Crystal, Space group, Functional, Ordinary-ray index of refraction at a wavelength of 589 nm, nc(589 nm)
Cs₄EuBr₆ (cesium europium bromide), "R-3c, #167", r2SCAN+rVV10 shifted to the HSE06 gap, 1.66, 1.67